Calculated properties

CuS₂F in C222₁, no. 20; r²SCAN with spin–orbit coupling (remark: The undoped crystal's own electrons and holes change the coefficient by 10 μV/K or more up to 10²¹ per cm³ at 300 K, up to 10²¹ at 600 K and up to 10²¹ at 900 K, and the second set's often at heavier doping and lower temperature too. Those values, of which some even have their sign reversed, hang on the overlap, and on giving electrons and holes the same relaxation time. r2SCAN can close a real gap. HSE06 gives these bands no gap); intrinsic carrier conc. (T = 300 K): 8.9e+20 per cm³; intrinsic carrier conc. (T = 600 K): 9.2e+20 per cm³; intrinsic carrier conc. (T = 900 K): 9.7e+20 per cm³
MnPt₃ in P6₃/mmc, no. 194; DFT-r2SCAN; average net Bader charge per Mn atom: 1.12 e; average net Bader charge per Pt atom: -0.37 e
CoPdPt₆Ni₆ in Cm, no. 8; MACE-MPA-0 (machine-learned potential); frequency of the lowest Γ-point optical mode (negative values denote imaginary frequencies): 41.20 cm^-1
PrFeSi2 in Cmcm; DFT-r2SCAN; density of states at the Fermi energy: 0.38 per eV per atom
C20H20N6NiO10 in P-1; r²SCAN+rVV10; average volume per atom: 9.2 Å³/atom
AgZn₂F₆ in C2/m, no. 12; DFT-r2SCAN (remark: has imaginary modes; without LO-TO splitting); highest Γ-point phonon frequency: 457 cm^-1
PtSnSe in Pca2₁, no. 29, evaluated at temperature T = 300 K; DFT-r2SCAN; median mean free path of heat carriers: 110 nm; v_median of heat-carrying phonons: 2.2 km s⁻¹; median τ of heat-carrying phonons: 48 ps
Hf₃GeN₂ in P6₃/mmc, no. 194; DFT-r2SCAN; Hf phonon band center: 138 cm^-1; Ge phonon band center: 146 cm^-1; N phonon band center: 501 cm^-1
ordered Mg₀.₅Zn₀.₅Se in Pmc2₁, no. 26, Se_Zn, under the most favorable growth conditions for the defect; r²SCAN+rVV10 with HSE06 band edges (remark: further charges may be stable); formation energy (EF = Eg/2): 1.62 eV
FeAuZn6 in P4/mmm; DFT-r2SCAN; maximum ρλ over the transport axes: 24.1 ×10⁻¹⁶ Ω m²
Sc3HfCo8 in R3m; DFT-r2SCAN; plasma frequency ωp: 3.02 eV; Fermi velocity vF (rms): 2.20 ×10⁵ m/s; product of resistivity and mean free path: 14.0 ×10⁻¹⁶ Ω m²; minimum plasma frequency: 2.78 eV; plasma frequency along the direction where it is highest: 3.14 eV; best-axis ρλ: 13.2 ×10⁻¹⁶ Ω m²
CI₃F in Pnma, no. 62, under 1.5 GPa; DFT (LDA) (remark: doubtful); electron effective mass: 1.57 mₑ
Eu₂NH in R3̄m, no. 166; DFT-r2SCAN; Eu 5d orbital occupancy per atom: 1.3; centre of gravity of the occupied Eu 5d states with respect to the Fermi energy: -2.65 eV; Eu 4f orbital occupancy per atom: 6.7; centre of gravity of the occupied Eu 4f states with respect to the Fermi energy: -0.36 eV; N 2p orbital occupancy per atom: 4.0; centre of gravity of the occupied N 2p states with respect to the Fermi energy: -2.56 eV
R3̄m RbTmO₂(101̄4)/P6₃mc CdS(112̄0) stack; r²SCAN+rVV10; work of interfacial separation: 0.66 J/m²; shortest nearest-neighbour distance across the interface: 2.18 Å; interfacial dipole shift: -1.95 eV
CuAl3O5 in P63/mmc; DFT-r2SCAN; average volume per atom: 9.5 Å³/atom
CsSbS₆ in P2₁/c, no. 14; r²SCAN+rVV10; Pugh ratio (K/G): 1.84; speed of sound (longitudinal): 2.84 km s⁻¹; speed of sound (transverse waves): 1.60 km s⁻¹; average acoustic velocity: 1.78 km s⁻¹; Debye temperature θD: 173 K; amorphous limit of the lattice thermal conductivity: 0.36 W/(m K)